Simulation summary

monoclinic ZnP2S6 (#15)
functional: DFT-r2SCAN
mean phonon frequency ⟨ω⟩ for Zn atoms: 130 1/cm
mean phonon frequency ⟨ω⟩ for P atoms: 391 1/cm
mean phonon frequency ⟨ω⟩ for S atoms: 247 1/cm

colusite Cu13Ge3WS16
functional: DFT-r2SCAN
mean phonon frequency ⟨ω⟩ for Cu atoms: 126 1/cm
mean phonon frequency ⟨ω⟩ for Ge atoms: 200 1/cm
mean phonon frequency ⟨ω⟩ for W atoms: 160 1/cm
mean phonon frequency ⟨ω⟩ for S atoms: 279 1/cm

tetragonal BeGaAlSe4 (#82)
functional: DFT-r2SCAN
mean phonon frequency ⟨ω⟩ for Be atoms: 449 1/cm
mean phonon frequency ⟨ω⟩ for Ga atoms: 178 1/cm
mean phonon frequency ⟨ω⟩ for Al atoms: 313 1/cm
mean phonon frequency ⟨ω⟩ for Se atoms: 155 1/cm

Sr2Ca2SbAsO (I4mm)
functional: r²SCAN+rVV10
mean phonon frequency ⟨ω⟩ for Sr atoms: 107 1/cm
mean phonon frequency ⟨ω⟩ for Ca atoms: 199 1/cm
mean phonon frequency ⟨ω⟩ for Sb atoms: 108 1/cm
mean phonon frequency ⟨ω⟩ for As atoms: 124 1/cm
mean phonon frequency ⟨ω⟩ for O atoms: 323 1/cm